Calculated properties

[r²SCAN] AlGaSTe2 (Cc) (remark: doubtful: two programs disagree under PBEsol): mean Ga NN distance = 2.230 angstrom